First-principles data

Compound	Symmetry	System	Method	Calculated band-gap energy [eV]
Cl6Mg2Pb	P-31m	-1.5% biaxial strain in the (0001) plane	HSE	5.23
Ba3S6Sc2	I4/mmm	on the lattice of Ba3Lu2S6	r²SCAN	1.58
NiO12Sb3Sr4	Im-3m	-	HSE	0.00
C6H11N3O3	P21	-	HSE	6.21